First-principles data

1. LaLuB2O6 [P21/c, #14]: r2SCAN+U, at the ground state's structure estimated depth of the Ce³⁺ 5d level below the conduction band edge 0.75 eV
2. Zn2NiSeO6 [C2/c, #15]: r2SCAN+U and HSE06 frequency of the strongest IR mode 438 cm⁻¹, maximum IR mode intensity 1132 km/mol, total intensity of the IR-active modes 5787 km/mol, frequency of the highest polar LO mode 755 cm⁻¹
3. Bi4FeAl7O18 [P2, #3]: r2SCAN+U and HSE06 (remark: signs depend on the cell's orientation) piezoelectric modulus e34 0.04 C m⁻², piezoelectric modulus e36 -0.04 C m⁻²
4. YFe4P12 [Im-3, #204]: r²SCAN first-neighbor distance r(Fe–P) 2.23 angstrom, first-neighbor distance r(Y–P) 2.97 angstrom
5. C4H8I4Sn [P-421c, #114], P = 6 GPa: optPBE-vdW calculated Eg 2.69 eV
6. film of amorphous Al0.8Si0.2O0.97N0.42 on GaN: r2SCAN with hybrid band edges (remark: a learned potential made the glass; this method failed a lab check: barrier for electrons) conduction band offset (insulator relative to the semiconductor) 2.47 eV
7. SrCd2SnSi [I4mm, #107]: SCAN+rVV10 (remark: doubtful) DOS within ~0.2 eV of EF 0.241 states/eV per atom
8. MnSO4 [C2/c, #15]: r2SCAN+U conduction-band effective mass at 16° from [10−1] 0.72 mₑ, electron effective mass along b 0.78 mₑ, conduction-band effective mass at 13° from [101] 0.81 mₑ
9. Cd2HgSnTe4 [P1, #1]: r²SCAN electron band mass 0.17 mₑ
10. K2BeSnS4 [I-4, #82]: r2SCAN+rVV10 EFG tensor eigenvalue Vzz for Be 0.29 ×10²¹ V/m², ηQ(Be) 0.00, absolute value of eQV_zz/h at the beryllium nucleus 0.368 MHz, highest-frequency Be NQR line 0.184 MHz, EFG tensor eigenvalue Vzz for Sn 6.51 ×10²¹ V/m², ηQ(Sn) 0.00
11. Ba2Sr13 [P-1], neutral Ba vacancy, Ba-rich: r²SCAN formation energy without structural relaxation 1.13 eV
12. YCu2Ge2 [P4/nmm, #129]: r²SCAN EFG tensor eigenvalue Vzz for Y 3.12 ×10²¹ V/m², ηQ(Y) 0.00